| compound | symmetry | functional | remark | net magnetic moment [μB/formula unit] |
|---|---|---|---|---|
| MoBr4 | C2/m | optPBE-vdW | another spin order may be lower | 0.97 |